| crystal | space group | system | functional | remark | result |
|---|---|---|---|---|---|
| CaAlO2 | I4_1/a, No. 88 | - | r2SCAN meta-GGA | - | magnetic moment per atom 0.00 μB/atom |
| Nb2N3 | Pnma, No. 62 | - | r2SCAN meta-GGA | - | reflectivity at 450 nm 40 %; reflectivity at 550 nm 39 %; reflectivity at 633 nm 38 %; reflectivity at 650 nm 38 % |
| YSc | Pnma, No. 62 | - | r2SCAN meta-GGA | - | theoretical band gap 0.00 eV |
| AuPu(PO4)2 | C2/m | - | r2SCAN meta-GGA | - | J_s 0.17 T; electron spin polarisation at ε_F 100 % |
| MgHfIn | P6_3/mmc, No. 194 | - | r2SCAN meta-GGA | - | plasma frequency 3.21 eV; Fermi-surface rms average of v_F 5.26 ×10⁵ m/s; product of resistivity and mean free path 27.0 ×10⁻¹⁶ Ω m²; smallest intraband plasma frequency 2.15 eV; highest plasma frequency ω_p in any direction 4.66 eV; ρλ product along the best axis 13.9 ×10⁻¹⁶ Ω m² |
| Ca2YbSbO6 | Pc, No. 7 | - | r2SCAN meta-GGA | - | E above hull 0.0 meV/atom; cohesive energy 5.39 eV atom⁻¹; mass density 6.04 g/cm3; ΔH_f (incl. SOC) -2.822 eV atom⁻¹ |
| α-rubidium azide | I4/mcm, No. 140 | - | r2SCAN meta-GGA | - | 4p-projected electron count per Rb site in the occupied bands 6.0; occupied Rb 4p band center relative to the valence band maximum -9.64 eV; 2p-projected electron count per N site in the occupied bands 3.3; occupied N 2p band center relative to the valence band maximum -3.96 eV |
| K6Mn3Br14 | P3, No. 143 | - | r2SCAN+U+rVV10 | - | average Bader volume of K 21.6 Å³; average Bader volume of Mn 13.2 Å³; average Bader volume of Br 41.4 Å³ |
| RbTlMgF4 | I4mm, No. 107 | 300 K | r2SCAN meta-GGA | - | lattice thermal conductivity 1.6 W m⁻¹ K⁻¹; isotope-pure lattice thermal conductivity (LTC) 1.6 W m⁻¹ K⁻¹; phonon thermal conductivity κ_ph in grains of size 100 nm 1.4 W m⁻¹ K⁻¹; lattice thermal diffusivity 0.69 mm²/s; volumetric heat capacity at constant volume 2.29 MJ/(m³ K); heat-capacity-weighted anharmonic linewidth-to-frequency ratio in percent 6.1 |
| CuZnP | P3m1, No. 156 | - | r2SCAN meta-GGA | - | density of states at the Fermi level 0.17 per eV per atom |
| Cu2HgSnTeS3 | Cm | - | r2SCAN+SOC | The undoped crystal's own electrons and holes change the coefficient by 10 μV/K or more up to 10¹⁹ per cm³ at 300 K, up to 10²⁰ at 600 K and up to 10²⁰ at 900 K, and the second set's often at heavier doping and lower temperature too. Those values, of which some even have their sign reversed, hang on the gap, and on giving electrons and holes the same relaxation time. r2SCAN usually makes a gap too narrow. HSE06 gives these bands a gap of 0.51 eV | thermoelectric power of the undoped crystal at 300 K -55 uV/K; thermoelectric power of the undoped crystal at 600 K -65 uV/K; thermoelectric power of the undoped crystal at 900 K -66 uV/K |
| YGa6/InGaP2 (001) | - | - | r2SCAN meta-GGA | - | interface energy -0.67 J/m² |